Calculated properties

formula & space group & method & me* [m_e] \\
\hline
Ca3NiMnO6 & R-3c & r²SCAN+U & 4.30 \\